{"compound": "Y2Cu4GeSi3", "space_group": "P-4m2, No. 115", "method": "DFT (r2SCAN)", "unit cell volume (10 atoms) [Å³]": 159.3}
{"compound": "Sc5AlN6", "space_group": "C2/m, No. 12", "method": "PET-MAD-S 1.6+D3(BJ) (machine-learned potential)", "unit cell volume (Z = 2) [Å³]": 255.8, "volume per atom [Å³]": 10.66}
{"compound": "Pd3Pt3Al2", "space_group": "Pmmm, No. 47", "method": "DFT (r2SCAN)", "unit cell volume [Å³]": 116.8, "number of atoms in the cell": 8}
{"compound": "AlB2-type tantalum diboride", "space_group": "P6/mmm, No. 191", "method": "DFT (r2SCAN)", "conventional cell volume [Å³]": 27.35, "number of formula units Z": 1, "volume per atom [Å³]": 9.116}
{"compound": "Cd2Zn2S3Se", "space_group": "P3m1, No. 156", "method": "PET-OMat-S (machine-learned potential)", "unit cell volume [Å³]": 191.9, "number of atoms in the cell": 8}
{"compound": "ZrBr (zirconium(I) bromide)", "space_group": "R-3m, No. 166", "method": "rev-vdW-DF2", "cell volume (hexagonal axes) [Å³]": 299.4, "number of formula units Z": 6, "volume per atom [Å³]": 24.95}
{"compound": "CrReS6", "space_group": "P4/m", "method": "PET-OMAD-S (machine-learned potential)", "conventional cell volume (Z = 1) [Å³]": 151.4}
{"compound": "Nb4Cr3", "space_group": "P6/mmm, No. 191", "method": "DFT-PBEsol", "unit cell volume (7 atoms) [Å³]": 105.4, "volume per atom [Å³]": 15.06}